First-principles data

r²SCAN gives AlPd2Sr2 (No. 15) a ρλ product along the least favorable axis of 60.2 ×10⁻¹⁶ Ω m². r²SCAN gives Ba4Ag3Zn (Pmm2) a ρλ product along the least favorable axis of 44.4 ×10⁻¹⁶ Ω m². r2SCAN+rVV10 predicts that HfCuSr2Se5 (No. 36) has a ρλ product along the least favorable axis of 263 ×10⁻¹⁶ Ω m². r²SCAN predicts that Zn2Au4Ba (No. 139) has a ρλ product along the least favorable axis of 21.2 ×10⁻¹⁶ Ω m². r²SCAN predicts that Ni9Mg3GeC2 (No. 164) has a ρλ product along the least favorable axis of 31.0 ×10⁻¹⁶ Ω m². r²SCAN predicts that CaNi2CuGa4 (R-3m) has a ρλ product along the least favorable axis of 29.0 ×10⁻¹⁶ Ω m². r²SCAN gives PdNiSe (No. 62) a ρλ product along the least favorable axis of 22.6 ×10⁻¹⁶ Ω m². r²SCAN predicts that Ir5Rh2Cr (No. 139) has a ρλ product along the least favorable axis of 7.78 ×10⁻¹⁶ Ω m² and a charge-current spin polarization Pj of 42 %. r²SCAN gives Hf8CN4 (No. 166) a ρλ product along the least favorable axis of 17.4 ×10⁻¹⁶ Ω m². r²SCAN predicts that W2V2Nb (No. 166) has a ρλ product along the least favorable axis of 7.62 ×10⁻¹⁶ Ω m². r²SCAN predicts that Ga2PdLu (No. 63) has a ρλ product along the least favorable axis of 17.2 ×10⁻¹⁶ Ω m². r²SCAN predicts that Y2Ir2Cu (C2/c) has a ρλ product along the least favorable axis of 30.5 ×10⁻¹⁶ Ω m².